Computed values

- C6H4B2Cl6N2Se in #15: r²SCAN+rVV10 shifted to the HSE06 gap refractive index at long wavelengths 1.94, electronic permittivity 3.75, refractive index at 589 nm 2.11, birefringence at long wavelengths 0.457, birefringence at 589 nm 0.697, onset of direct absorption at 1 per μm 2.63 eV
- MoN2F4 in #2: r²SCAN+U+rVV10 shifted to the HSE06 gap refractive index at long wavelengths 1.58, electronic permittivity 2.49, refractive index at 589 nm 1.63, birefringence at long wavelengths 0.257, birefringence at 589 nm 0.285, onset of direct absorption at 1 per μm 2.34 eV
- Nb3SeI3Br3Cl in #156: r²SCAN+rVV10 shifted to the HSE06 gap refractive index at long wavelengths 2.80, electronic permittivity 7.87, refractive index at 589 nm 3.18, birefringence at long wavelengths 0.461, birefringence at 589 nm 0.133, onset of direct absorption at 1 per μm 1.49 eV
- YZnB5O10 in P21/c: r²SCAN shifted to the HSE06 gap refractive index at long wavelengths 1.73, electronic permittivity 3.00, refractive index at 589 nm 1.75, birefringence at long wavelengths 0.032, birefringence at 589 nm 0.033, Abbe number 78
- sodium gold neptunium selenide (NaAuNpSe3) in #63: r²SCAN+rVV10 shifted to the HSE06 gap refractive index at long wavelengths 2.85, electronic permittivity 8.13, refractive index at 589 nm 3.08, birefringence at long wavelengths 0.325, birefringence at 589 nm 0.415, onset of direct absorption at 1 per μm 1.69 eV
- lanthanum gold nitride (LaAuN) in #139: r²SCAN shifted to the HSE06 gap refractive index at long wavelengths 3.58, electronic permittivity 12.8, refractive index at 589 nm 3.13, birefringence at long wavelengths 0.466, birefringence at 589 nm 1.139, onset of direct absorption at 1 per μm 0.66 eV
- Ba3As2S7 in #15: r²SCAN+rVV10 shifted to the HSE06 gap refractive index at long wavelengths 2.27, electronic permittivity 5.14, refractive index at 589 nm 2.39, birefringence at long wavelengths 0.090, birefringence at 589 nm 0.116, Abbe number 13
- thallium lanthanum neodymium selenide (Tl3La2NdSe6) in #12: r²SCAN+rVV10 shifted to the HSE06 gap refractive index at long wavelengths 2.66, electronic permittivity 7.08, refractive index at 589 nm 2.89, birefringence at long wavelengths 0.017, birefringence at 589 nm 0.021, onset of direct absorption at 1 per μm 2.91 eV
- ordered Mg0.5Cd0.5S in #1: r²SCAN shifted to the HSE06 gap refractive index at long wavelengths 2.19, electronic permittivity 4.80, refractive index at 589 nm 2.29, birefringence at long wavelengths 0.030, birefringence at 589 nm 0.033, Abbe number 14
- uranium iron hydride (UFeH6) in #12: r²SCAN shifted to the HSE06 gap refractive index at long wavelengths 2.80, electronic permittivity 7.84, refractive index at 589 nm 3.03, birefringence at long wavelengths 0.138, birefringence at 589 nm 0.170, onset of direct absorption at 1 per μm 2.47 eV
- CsSnI3 in Pnma: r²SCAN shifted to the HSE06 gap+SOC refractive index at long wavelengths 2.66, electronic permittivity 7.06, refractive index at 589 nm 3.15, birefringence at long wavelengths 0.157, birefringence at 589 nm 0.180, onset of direct absorption at 1 per μm 0.75 eV
- Ba2PrSbO6 in #225: r²SCAN shifted to the HSE06 gap (remark: 4f levels left out) refractive index at long wavelengths 1.94, electronic permittivity 3.78, refractive index at 589 nm 1.98, Abbe number 41, onset of direct absorption at 1 per μm 6.29 eV, computed onset above band gap 0.60 eV
- EuYbI4 in P2/m: r²SCAN+rVV10 shifted to the HSE06 gap refractive index at long wavelengths 1.94, electronic permittivity 3.78, refractive index at 589 nm 2.02, birefringence at long wavelengths 0.088, birefringence at 589 nm 0.134, Abbe number 12
- ordered Hf0.75Ti0.25S2 in #166: r²SCAN+rVV10 shifted to the HSE06 gap refractive index at long wavelengths 2.92, electronic permittivity 8.55, refractive index at 589 nm 3.43, birefringence at long wavelengths 0.523, birefringence at 589 nm 0.753, onset of direct absorption at 1 per μm 1.50 eV
- palladium rhodium fluoride (PdRhF6) in #148: r²SCAN shifted to the HSE06 gap refractive index at long wavelengths 2.65, electronic permittivity 7.03, refractive index at 589 nm 2.54, birefringence at long wavelengths 0.814, birefringence at 589 nm 1.501, onset of direct absorption at 1 per μm 1.60 eV
- C14H17N3 in P-1: r²SCAN+rVV10 shifted to the HSE06 gap refractive index at long wavelengths 1.76, electronic permittivity 3.11, refractive index at 589 nm 1.84, birefringence at long wavelengths 0.439, birefringence at 589 nm 0.577, Abbe number 11
- rubidium lithium dysprosium chloride (Rb2LiDyCl6) in #14: r²SCAN+rVV10 shifted to the HSE06 gap refractive index at long wavelengths 1.69, electronic permittivity 2.86, refractive index at 589 nm 1.71, birefringence at long wavelengths 0.002, birefringence at 589 nm 0.002, Abbe number 45
- potassium cobalt neptunium oxide (K2CoNpO6) in #139: r²SCAN+U shifted to the HSE06 gap refractive index at long wavelengths 2.29, electronic permittivity 5.23, refractive index at 589 nm 2.50, birefringence at long wavelengths 0.436, birefringence at 589 nm 0.660, onset of direct absorption at 1 per μm 2.86 eV
- NaLi2AsS4 in #121: r²SCAN shifted to the HSE06 gap refractive index at long wavelengths 2.11, electronic permittivity 4.45, refractive index at 589 nm 2.20, birefringence at long wavelengths 0.042, birefringence at 589 nm 0.049, Abbe number 17
- Li2PbGeSe4 in Cm: r²SCAN shifted to the HSE06 gap+SOC refractive index at long wavelengths 2.78, electronic permittivity 7.72, refractive index at 589 nm 3.34, birefringence at long wavelengths 0.115, birefringence at 589 nm 0.378, onset of direct absorption at 1 per μm 2.01 eV
- C7H4Ag3O5P in P21/c: r²SCAN+rVV10 shifted to the HSE06 gap refractive index at long wavelengths 1.96, electronic permittivity 3.83, refractive index at 589 nm 2.02, birefringence at long wavelengths 0.241, birefringence at 589 nm 0.283, Abbe number 19
- diindium triselenide (In2Se3) in #44: r²SCAN+rVV10 shifted to the HSE06 gap refractive index at long wavelengths 2.64, electronic permittivity 6.96, refractive index at 589 nm 2.93, birefringence at long wavelengths 0.092, birefringence at 589 nm 0.357, onset of direct absorption at 1 per μm 1.40 eV; vs lab value: In2Se3 (phase not stated): electronic permittivity 9.53
- RbCeZn2Cl8 in R-3: r²SCAN+U shifted to the HSE06 gap refractive index at long wavelengths 1.63, electronic permittivity 2.67, refractive index at 589 nm 1.65, birefringence at long wavelengths 0.013, birefringence at 589 nm 0.014, Abbe number 58
- NaMgBr2Cl in #63: r²SCAN shifted to the HSE06 gap refractive index at long wavelengths 1.78, electronic permittivity 3.17, refractive index at 589 nm 1.81, birefringence at long wavelengths 0.030, birefringence at 589 nm 0.033, Abbe number 38
- ordered Sr1.5Ca0.5Ge in #72: r²SCAN shifted to the HSE06 gap refractive index at long wavelengths 3.56, electronic permittivity 12.7, refractive index at 589 nm 4.06, birefringence at long wavelengths 0.230, birefringence at 589 nm 0.951, onset of direct absorption at 1 per μm 0.99 eV
- calcium ruthenium phosphide (Ca2RuP4) in #14: r²SCAN shifted to the HSE06 gap refractive index at long wavelengths 3.59, electronic permittivity 12.9, refractive index at 589 nm 3.72, birefringence at long wavelengths 0.490, birefringence at 589 nm 0.391, onset of direct absorption at 1 per μm 1.15 eV
- potassium lithium thulium chloride (K2LiTmCl6) in #14: r²SCAN+rVV10 shifted to the HSE06 gap refractive index at long wavelengths 1.68, electronic permittivity 2.83, refractive index at 589 nm 1.70, birefringence at long wavelengths 0.003, birefringence at 589 nm 0.003, Abbe number 46
- V2(PO4)(P2O7) in #2: r²SCAN+U shifted to the HSE06 gap refractive index at long wavelengths 2.03, electronic permittivity 4.11, refractive index at 589 nm 1.24, birefringence at long wavelengths 0.392, birefringence at 589 nm 0.840, onset of direct absorption at 1 per μm 1.42 eV
- potassium actinium bismuth sulfide (K3AcBi2S6) in #12: r²SCAN+rVV10 shifted to the HSE06 gap refractive index at long wavelengths 2.50, electronic permittivity 6.23, refractive index at 589 nm 2.70, birefringence at long wavelengths 0.177, birefringence at 589 nm 0.238, Abbe number 9.5
- ScAuPb in F-43m: r²SCAN shifted to the HSE06 gap+SOC refractive index at long wavelengths 4.89, electronic permittivity 23.9, refractive index at 589 nm 5.03, onset of direct absorption at 1 per μm 0.54 eV, computed onset above band gap 0.46 eV, onset of direct absorption at 10 per μm 1.12 eV
- Ca3SeF3 in R-3: r²SCAN shifted to the HSE06 gap refractive index at long wavelengths 2.12, electronic permittivity 4.51, refractive index at 589 nm 2.29, birefringence at long wavelengths 0.137, birefringence at 589 nm 0.463, onset of direct absorption at 1 per μm 1.89 eV
- YbHAt in #129: r²SCAN shifted to the HSE06 gap+SOC refractive index at long wavelengths 2.48, electronic permittivity 6.15, refractive index at 589 nm 3.04, birefringence at long wavelengths 0.078, birefringence at 589 nm 0.204, onset of direct absorption at 1 per μm 2.03 eV